SnAlAu2La (space group #129) was studied in r2SCAN, where its plasma frequency equals 4.76 eV, its rms Fermi velocity equals 7.38 ×10⁵ m/s, its resistivity times mean free path equals 17.2 ×10⁻¹⁶ Ω m², its lowest plasma frequency equals 4.35 eV, its highest plasma frequency equals 4.95 eV and its resistivity times mean free path along best axis equals 15.6 ×10⁻¹⁶ Ω m². Within r2SCAN, ScHgRbF6 (space group #149) (-2.4% uniaxial strain along [11-20]) is found to have a computed smallest direct gap of 4.018 eV. MoV3Hf2 (space group #166) was studied in r2SCAN, where its interband ε2 (3 eV) equals 20 and its interband ε2 (5 eV) equals 8.8. Within r2SCAN+U, Ga2NiTeO6 (space group #15) is found to have a rms displacement at 298 K (Ni, a) of 0.078 Å, a rms displacement at 298 K (Ni, b) of 0.073 Å, a rms displacement at 298 K (Ni, c) of 0.071 Å, a rms displacement at 298 K (Ga, a) of 0.071 Å, a rms displacement at 298 K (Ga, b) of 0.080 Å and a rms displacement at 298 K (Ga, c) of 0.068 Å. Zn6Hg2Se5STe2 (space group #1) (far pair) was studied in HSE06, where its computed widest gap near the Fermi level equals 1.120 eV and its computed gap between filled and empty levels equals 1.120 eV. Within r2SCAN, Mo5Mn5Si6 (space group Amm2) is found to have a resistivity times mean free path along worst axis of 32.1 ×10⁻¹⁶ Ω m² and a spin polarisation of current of 21 %. Within r2SCAN, Na2K2CsH5 (space group #12) is found to have a mean electronic relative permittivity of 2.739 and a long-wavelength refractive index (mean over directions) of 1.655. Within r2SCAN+rVV10, PaBi3Tl3Se8 (space group #166) is found to have an energy above hull of 21 meV/atom, a cohesive energy of 3.59 eV/atom, a density of 7.46 g/cm³ and a formation energy with spin-orbit coupling of -0.634 eV/atom. Within r2SCAN, In4Pt4Y (space group #194) is found to have an absorption of a small sphere in water (400 to 700 nm) of 21 μm²/μm³ and an absorption of a small sphere in water (700 to 1350 nm) of 5.6 μm²/μm³. Within r2SCAN+rVV10 with HSE06 band edges, Pm-3m Ni3Ge(100) on P-3m1 Hf2N2S(01-11) (remark: this method failed a lab check: a barrier's change between two metals on one substrate) is found to have an electron barrier of 0.44 eV and a hole barrier of 1.31 eV. R-3m Sb2Te2Se(0001) on Fm-3m PrN(100) was studied in r2SCAN+rVV10, where its work of separation equals 0.546 J/m², its shortest distance across equals 3.02 Å and its interface dipole equals 1.01 eV. Within r2SCAN, VFe3Se4 (space group #81) (at 600 K) is found to have a frequency below which heat is carried in 100 nm grains (50%) of 40 cm-1 and a frequency below which heat is carried in 100 nm grains (90%) of 104 cm-1. Within r2SCAN+rVV10, a-Hf0.7Ti0.3O2 (remark: a learned potential made the glass) is found to have a density of 7.765 g/cm³, a Young's modulus of 131 GPa, a mean coordination of the cations of 6.09, a mean bond length of 2.058 Å and a formation energy of -3.59 eV/atom. CuRu (space group #99) was studied in PBEsol (remark: without LO-TO splitting), where its highest zone-center phonon frequency equals 266 cm-1. Within PBEsol, La4Ba2SO7 (space group #160) (remark: doubtful) is found to have a hole mass (harmonic mean over directions) of 2.114 m_e. TiTlCsF6 (space group #149) was studied in r2SCAN shifted to the HSE06 gap, where its refractive index at long wavelengths equals 1.55, its electronic permittivity equals 2.41, its refractive index at 589 nm equals 1.58, its birefringence at long wavelengths equals 0.034, its birefringence at 589 nm equals 0.038 and its Abbe number equals 36. Within r2SCAN+U, MoGaO3 (space group #15) is found to have a net magnetic moment of 0.0 μB/atom. Al3RuNb2 (space group #194) was studied in r2SCAN, where its electrons per atom (filled shells, Nb 4d) equals 4.3, its band centre from the Fermi level (filled shells, Nb 4d) equals -1.77 eV, its electrons per atom (filled shells, Ru 4d) equals 7.5, its band centre from the Fermi level (filled shells, Ru 4d) equals -2.48 eV, its electrons per atom (filled shells, Al 3p) equals 2.2 and its band centre from the Fermi level (filled shells, Al 3p) equals -3.47 eV. Within r2SCAN, Al4Au3Y2Si (space group #115) is found to have a mean Bader basin volume (Y) of 16.4 Å³, a mean Bader basin volume (Au) of 33.7 Å³, a mean Bader basin volume (Al) of 8.2 Å³ and a mean Bader basin volume (Si) of 24.5 Å³. Cl on O's site in C8H8O2 (space group P21/c) (site 4e at 0.11 0.05 0.87, in equilibrium with the phases into which the crystal would decompose) was studied in r2SCAN+rVV10 with HSE06 band edges (remark: further charges may be stable), where its formation energy with Fermi level in mid gap equals 1.61 eV. Cu2Ca2O5 (space group #33) was studied in r2SCAN, where its volume equals 13 Å³/atom. Within r2SCAN+rVV10, Ba2CuAsP (space group Cmc21) is found to have a reflectance (450 nm) of 29 %, a reflectance (550 nm) of 28 %, a reflectance (633 nm) of 31 % and a reflectance (650 nm) of 31 %. Within HSE06, Mg2MnC3N6 (space group #193) is found to have a computed least direct gap of 4.38 eV. Within r2SCAN, Ga3FeTa2 (space group #194) is found to have a field gradient Vzz (Ta) of 3.21 ×10²¹ V/m², a field gradient's asymmetry (Ta) of 0.00, a quadrupole coupling size (Ta) of 246 MHz, a highest NQR line (Ta) of 52.7 MHz, a field gradient Vzz (Fe) of 2.67 ×10²¹ V/m² and a field gradient's asymmetry (Fe) of 0.00. Within HSE06, CuSrF4 (space group #140) is found to have a computed least direct gap of 5.63 eV. Within r2SCAN+rVV10 with HSE06 band edges, an antimony-site vacancy in GeSb4S7 (space group #11) (site 2e at 0.85 0.25 0.45, in the growth that favours it most) (remark: further charges may be stable) is found to have a formation energy with Fermi level at valence band top (charge +1) of 1.42 eV, a formation energy with Fermi level at valence band top (charge -1) of 2.46 eV and a formation energy with Fermi level at valence band top (charge -3) of 3.54 eV. Al7Ca (space group #225) was studied in r2SCAN, where its field gradient Vzz (Ca) equals 0.00 ×10²¹ V/m². Within HSE06, AlIn3N4 (space group #8) is found to have a computed band gap of 1.5 eV. Within r2SCAN+rVV10, Sc(NO3)3 (space group P21/c) is found to have a bulk over shear modulus of 1.94, a longitudinal sound speed of 4.43 km/s, a transverse sound speed of 2.45 km/s, a mean sound speed of 2.73 km/s, a Debye temperature of 364 K and a minimum lattice thermal conductivity of 1.0 W/(m K). Within HSE06, ScYGe2O7 (space group #5) (-0.8% biaxial strain in the (001) plane) is found to have a lowest optical phonon at the zone centre (negative if imaginary) of 93.53 cm⁻¹. The (310) face of monoclinic lithium hexafluorotitanate(III) (Li termination above Li2F3, 3 F, Li and LiF2, from the bulk band edges) was studied in r2SCAN+U, where its surface ionization energy equals 4.8 eV. Within r2SCAN+U, FeP2TeO8 (space group P-1) is found to have a shear modulus of 16.6 GPa, a Young's modulus of 38.4 GPa, a Poisson ratio of 0.16, a density of 3.66 g/cm³, a hydrostatic bulk modulus of 14.4 GPa and a universal anisotropy index of 2.8.